First-principles data

## tetragonal titanium tetrafluoride (I4/mmm)
r2SCAN+rVV10 results
conduction-band effective mass parallel to the ab plane: 0.99 m0